DFT results

formula & symmetry & method & result \\
\hline
rhombohedral LaAsI6 & R3, #146 & r²SCAN+rVV10 & unit-cell volume (hexagonal axes) 1010 Å³; number of formula units Z 3 \\
trigonal Zn2STe & P3m1, #156 & PET-OMAD-S (machine-learned potential) & unit-cell volume 93.99 Å³; number of formula units Z 1 \\
monoclinic TaPtS4 & P2/m, #10 & r²SCAN+D3(BJ) & unit-cell volume (6 atoms) 119.3 Å³ \\
orthorhombic Cd3STe2 & Imm2, #44 & Stillinger-Weber (force field) & unit-cell volume 367.9 Å³; number of atoms in the cell 12 \\
cubic perovskite PbTiO3 & - & optB88-vdW & unit-cell volume (Z = 1) 62.58 Å³ \\
rhombohedral Ti2VMoC4 & R3m, #160 & GGA-PBEsol & unit-cell volume (hexagonal axes) 231.5 Å³; number of formula units Z 3 \\
Mg3RuAu2 & P4/mmm & r²SCAN & unit-cell volume 98.76 Å³; number of atoms in the cell 6 \\
Sc2TiN3 & P-3m1 & r²SCAN & unit-cell volume 64.24 Å³; number of formula units Z 1 \\
Ba4SbI5 & C2/m & GGA-PBEsol & unit-cell volume 971.9 Å³; number of formula units Z 2 \\
C9H8BrNO & P-1 & rVV10 & unit-cell volume 398.8 Å³; number of atoms in the cell 40 \\
orthorhombic NbZrVN3 & Fmm2, #42 & MACE-MPA-0 (machine-learned potential) & unit-cell volume (Z = 4) 262.1 Å³ \\
cubic SrZrO3 & - & GGA-PBE & unit-cell volume (Z = 1) 72.62 Å³ \\